With DFT-r2SCAN, we obtain for BaSrMgAsP (Cmc21) (remark: signs depend on the cell's orientation) a second-harmonic coefficient (d33) of -20.5 pm/V, a second-harmonic coefficient (d32) of 7.30 pm/V and a second-harmonic coefficient (d31) of 1.68 pm/V.

Calculations on the V-Ir-Sn compound VIrSn (F-43m, cubic) with DFT-r2SCAN (remark: signs depend on the cell's orientation) yield a second-harmonic coefficient (d14) of 218 pm/V.

Calculations on AgBiMo2O8 (I-4m2) with DFT-r2SCAN (remark: signs depend on the cell's orientation) yield a second-harmonic coefficient (d31) of -8.00 pm/V.

Calculations on zinc-blende BP (F-43m) with DFT-r2SCAN (remark: signs depend on the cell's orientation) yield a second-harmonic coefficient (d14) of -10.3 pm/V.

With DFT-r2SCAN, we obtain for barium hexagallate (P6$_{3}$mc, hexagonal) (remark: signs depend on the cell's orientation) a second-harmonic coefficient (d33) of -0.23 pm/V and a second-harmonic coefficient (d31) of 0.03 pm/V.

With DFT-r2SCAN, we obtain for AuPS$_{2}$ (Pm, monoclinic) (remark: signs depend on the cell's orientation) a second-harmonic coefficient (d13) of 21.1 pm/V, a second-harmonic coefficient (d11) of -19.8 pm/V, a second-harmonic coefficient (d32) of 10.6 pm/V, a second-harmonic coefficient (d12) of 5.73 pm/V, a second-harmonic coefficient (d31) of 0.73 pm/V and a second-harmonic coefficient (d33) of -0.53 pm/V.

Calculations on cadmium beryllium telluride (CdBeTe$_{2}$) (Pmc2$_{1}$, orthorhombic) with DFT-r2SCAN (remark: signs depend on the cell's orientation) yield a second-harmonic coefficient (d33) of 41.3 pm/V, a second-harmonic coefficient (d32) of -18.8 pm/V and a second-harmonic coefficient (d31) of -11.1 pm/V.

Calculations on SrGaGeH (P3m1) with DFT-r2SCAN (remark: signs depend on the cell's orientation) yield a second-harmonic coefficient (d33) of 87.7 pm/V, a second-harmonic coefficient (d22) of 41.8 pm/V and a second-harmonic coefficient (d31) of 38.7 pm/V.

With DFT-r2SCAN, we obtain for Zr2ON2 (P1) (remark: signs depend on the cell's orientation) a second-harmonic coefficient (d11) of -15.4 pm/V, a second-harmonic coefficient (d22) of -14.0 pm/V, a second-harmonic coefficient (d23) of 11.6 pm/V, a second-harmonic coefficient (d13) of 8.55 pm/V, a second-harmonic coefficient (d12) of 7.55 pm/V and a second-harmonic coefficient (d33) of 1.43 pm/V.

With DFT-r2SCAN, we obtain for Ba$_{5}$Sb$_{2}$O$_{10}$ (Cmc2$_{1}$, orthorhombic) (remark: signs depend on the cell's orientation) a second-harmonic coefficient (d32) of 1.30 pm/V, a second-harmonic coefficient (d31) of -0.89 pm/V and a second-harmonic coefficient (d33) of 0.04 pm/V.

With DFT-r2SCAN, we obtain for CdAlSbTe (R3m) (remark: signs depend on the cell's orientation) a second-harmonic coefficient (d33) of 86.7 pm/V, a second-harmonic coefficient (d22) of -52.0 pm/V and a second-harmonic coefficient (d31) of -40.5 pm/V.

Calculations on chalcopyrite silver thiogallate with DFT-r2SCAN (remark: signs depend on the cell's orientation) yield a second-harmonic coefficient (d14) of 15.4 pm/V.

Calculations on calcium magnesium antimonide (Ca$_{2}$MgSb$_{2}$) (Cmc2$_{1}$, orthorhombic) with DFT-r2SCAN (remark: signs depend on the cell's orientation) yield a second-harmonic coefficient (d32) of -15.5 pm/V, a second-harmonic coefficient (d31) of 15.3 pm/V and a second-harmonic coefficient (d33) of -6.23 pm/V.

With DFT-r2SCAN, we obtain for Zn2Mo3O8 (P63mc) (remark: signs depend on the cell's orientation) a second-harmonic coefficient (d31) of -11.3 pm/V and a second-harmonic coefficient (d33) of 2.44 pm/V.

With DFT-r2SCAN, we obtain for copper gallium sulfide (CuGa$_{5}$S$_{8}$) (P-42m, tetragonal) (remark: signs depend on the cell's orientation) a second-harmonic coefficient (d14) of -15.6 pm/V.

With DFT-r2SCAN, we obtain for Zn5SeS4 (I-4m2) (remark: signs depend on the cell's orientation) a second-harmonic coefficient (d31) of -11.8 pm/V.

Calculations on Sn$_{2}$IF$_{3}$ (C222$_{1}$, orthorhombic) with DFT-r2SCAN (remark: signs depend on the cell's orientation) yield a second-harmonic coefficient (d14) of 0.30 pm/V.

Calculations on CaMgNiH4 (P213) with DFT-r2SCAN (remark: signs depend on the cell's orientation) yield a second-harmonic coefficient (d14) of 20.4 pm/V.

Calculations on CaAlAsO (P6$_{3}$mc, hexagonal) with DFT-r2SCAN (remark: signs depend on the cell's orientation) yield a second-harmonic coefficient (d31) of -3.08 pm/V and a second-harmonic coefficient (d33) of -2.42 pm/V.

Calculations on Ba$_{2}$AlSbSe$_{5}$ (Cmc2$_{1}$, orthorhombic) with DFT-r2SCAN (remark: signs depend on the cell's orientation) yield a second-harmonic coefficient (d31) of 9.23 pm/V, a second-harmonic coefficient (d32) of 7.43 pm/V and a second-harmonic coefficient (d33) of 7.16 pm/V.

With DFT-r2SCAN, we obtain for YAlTe3 (Ama2) (remark: signs depend on the cell's orientation) a second-harmonic coefficient (d33) of -27.6 pm/V, a second-harmonic coefficient (d31) of 17.7 pm/V and a second-harmonic coefficient (d32) of 0.86 pm/V.

Calculations on BaAu2F8 (I-4) with DFT-r2SCAN (remark: signs depend on the cell's orientation) yield a second-harmonic coefficient (d31) of -0.61 pm/V and a second-harmonic coefficient (d14) of -0.37 pm/V.

With DFT-r2SCAN, we obtain for MgSnAsP (Cc, monoclinic) (remark: signs depend on the cell's orientation) a second-harmonic coefficient (d32) of 76.1 pm/V, a second-harmonic coefficient (d31) of -74.5 pm/V, a second-harmonic coefficient (d11) of 12.3 pm/V, a second-harmonic coefficient (d12) of -5.42 pm/V, a second-harmonic coefficient (d13) of -4.71 pm/V and a second-harmonic coefficient (d33) of 1.54 pm/V.

With DFT-r2SCAN, we obtain for orthorhombic barium metaniobate (C222$_{1}$, orthorhombic) (remark: signs depend on the cell's orientation) a second-harmonic coefficient (d14) of 0.90 pm/V.